DFT results

Bi7AsS12 [Pm, no. 6] was studied in PET-OMAD-S+D3(BJ) (machine-learned potential), where its volume of the conventional unit cell (Z = 1) equals 451.3 Å³.

Within PBEsol, VTi5 [P-62m, no. 189] is found to have a conventional cell volume (6 atoms) of 96.63 Å³.